formula & space group & functional & r2SCAN gap with the coupling [eV] \\
\hline
Br6 Na1 P1 Rb2 & #225 & r2SCAN with spin–orbit coupling & 2.30 \\